First-principles data

1. Sr6P3N (space group No. 148), at 300 kelvin: r2SCAN+rVV10 cubic-to-harmonic force ratio in percent at classical thermal displacements 18, Γ_4ph as a percentage of Γ_total for heat-carrying phonons 6, off-diagonal contribution to lattice thermal conductivity in percent 10
2. Ca2PdGe2 (space group C2/m): r2SCAN (remark: metallic, and in good metals electrons carry most of the heat) ratio of bulk to shear moduli (K/G) 1.76, vl 4.88 km s⁻¹, shear wave velocity 2.78 km s⁻¹, mean acoustic wave velocity 3.09 km s⁻¹, Debye temperature TD 329 K, glass limit of κ_lat 0.74 W/mK